DFT results

1. Mn5Fe5Si6 (Amm2): r2SCAN average net Bader charge per Mn atom 0.28 e, average net Bader charge per Fe atom 0.22 e, average net Bader charge per Si atom -0.42 e
2. silver thiophosphate (Ag3PS4) (Pmn21): r2SCAN average net Bader charge per Ag atom 0.46 e, average net Bader charge per P atom 1.47 e, average net Bader charge per S atom -0.72 e
3. NaBaP (P-62m): r2SCAN+rVV10 average net Bader charge per Na atom 0.78 e, average net Bader charge per Ba atom 1.24 e, average net Bader charge per P atom -2.02 e
4. Nd4B4O11F2 (C2/c): r2SCAN average net Bader charge per Nd atom 2.31 e, average net Bader charge per B atom 2.42 e, average net Bader charge per O atom -1.57 e, average net Bader charge per F atom -0.84 e
5. MnGeOS (P4/nmm): r2SCAN average net Bader charge per Mn atom 1.50 e, average net Bader charge per Ge atom 0.79 e, average net Bader charge per O atom -1.34 e, average net Bader charge per S atom -0.95 e
6. La2CuAu3Si4 (P-4m2): r2SCAN average net Bader charge per La atom 1.61 e, average net Bader charge per Cu atom -0.18 e, average net Bader charge per Au atom -1.34 e, average net Bader charge per Si atom 0.24 e
7. Sr7Ca (Fm-3m): r2SCAN average net Bader charge per Ca atom -1.13 e
8. MgCr2HfS6 (R3): r2SCAN average net Bader charge per Mg atom 1.70 e, average net Bader charge per Cr atom 1.43 e, average net Bader charge per Hf atom 2.28 e, average net Bader charge per S atom -1.14 e
9. C4H12N6 (P21/c): r2SCAN+rVV10 average net Bader charge per C atom 0.67 e, average net Bader charge per H atom 0.17 e, average net Bader charge per N atom -0.77 e
10. BaZnAl2 (R-3m): r2SCAN average net Bader charge per Ba atom 1.13 e, average net Bader charge per Zn atom -1.47 e, average net Bader charge per Al atom 0.17 e
11. Y3ScSe4 (Cmmm): r2SCAN average net Bader charge per Y atom 1.69 e, average net Bader charge per Sc atom 1.56 e, average net Bader charge per Se atom -1.65 e
12. ScRh3Zn2 (P-3m1): r2SCAN average net Bader charge per Sc atom 1.58 e, average net Bader charge per Rh atom -0.75 e, average net Bader charge per Zn atom 0.34 e
13. NdRuAsO (P4/nmm): r2SCAN average net Bader charge per Nd atom 2.07 e, average net Bader charge per Ru atom -0.22 e, average net Bader charge per As atom -0.46 e, average net Bader charge per O atom -1.39 e
14. Ni4Au2Ge7 (C2/m): r2SCAN average net Bader charge per Ni atom -0.22 e, average net Bader charge per Au atom -0.43 e, average net Bader charge per Ge atom 0.25 e
15. tungsten disulfide (WS2) (P-6m2): r2SCAN+rVV10 average net Bader charge per W atom 1.45 e, average net Bader charge per S atom -0.73 e
16. WBe22 (Fd-3m): r2SCAN average net Bader charge per W atom -10.41 e
17. CuAuBr4 (C2/c): r2SCAN+rVV10 average net Bader charge per Cu atom 0.65 e, average net Bader charge per Au atom 0.52 e, average net Bader charge per Br atom -0.29 e
18. Nb2PdS5 (C2/m): r2SCAN average net Bader charge per Pd atom 0.31 e, average net Bader charge per Nb atom 1.77 e, average net Bader charge per S atom -0.77 e
19. SbAs3 (R3m): r2SCAN+rVV10 average net Bader charge per Sb atom 0.42 e, average net Bader charge per As atom -0.14 e
20. Cs3GaSn4 (Pmmn): r2SCAN average net Bader charge per Cs atom 0.70 e, average net Bader charge per Ga atom -0.28 e, average net Bader charge per Sn atom -0.45 e
21. LiTl4F5 (I4/m): r2SCAN average net Bader charge per Li atom 0.92 e, average net Bader charge per Tl atom 0.80 e, average net Bader charge per F atom -0.82 e
22. V2WMn (P4/mmm): r2SCAN average net Bader charge per V atom 0.67 e, average net Bader charge per W atom -0.87 e, average net Bader charge per Mn atom -0.46 e
23. Pt5AgZn4 (P4/mmm): r2SCAN average net Bader charge per Pt atom -0.59 e, average net Bader charge per Ag atom 0.24 e, average net Bader charge per Zn atom 0.68 e
24. Sc2Nb4Si3C3 (C2/c): r2SCAN average net Bader charge per Sc atom 1.59 e, average net Bader charge per Nb atom 1.37 e, average net Bader charge per Si atom -0.99 e, average net Bader charge per C atom -1.89 e
25. PtAg4 (R-3m): r2SCAN average net Bader charge per Pt atom -0.25 e, average net Bader charge per Ag atom 0.06 e
26. Sr6As2NS (P21/c): r2SCAN+rVV10 average net Bader charge per Sr atom 1.34 e, average net Bader charge per As atom -2.17 e, average net Bader charge per N atom -2.05 e, average net Bader charge per S atom -1.64 e
27. UWO5 (P2221): r2SCAN+U average net Bader charge per U atom 2.92 e, average net Bader charge per W atom 2.88 e, average net Bader charge per O atom -1.16 e
28. C12H8CuI2N2O4 (P21/c): r2SCAN+rVV10 average net Bader charge per N atom -1.32 e, average net Bader charge per H atom 0.11 e, average net Bader charge per Cu atom 1.16 e, average net Bader charge per C atom 0.46 e, average net Bader charge per O atom -1.22 e, average net Bader charge per I atom 0.00 e
29. HfTi4Ta (C2/m): r2SCAN average net Bader charge per Hf atom -0.13 e, average net Bader charge per Ti atom 0.41 e, average net Bader charge per Ta atom -1.50 e
30. C13H18BF4NO2 (P21): r2SCAN+rVV10 average net Bader charge per C atom 0.17 e, average net Bader charge per H atom 0.13 e, average net Bader charge per B atom 2.52 e, average net Bader charge per O atom -1.20 e, average net Bader charge per N atom -1.11 e, average net Bader charge per F atom -0.86 e
31. V4OF11 (P1): r2SCAN+U average net Bader charge per V atom 2.20 e, average net Bader charge per O atom -0.91 e, average net Bader charge per F atom -0.72 e
32. Ba2ZnSbN (P21/m): r2SCAN+rVV10 average net Bader charge per Ba atom 1.34 e, average net Bader charge per Zn atom 0.33 e, average net Bader charge per Sb atom -1.30 e, average net Bader charge per N atom -1.70 e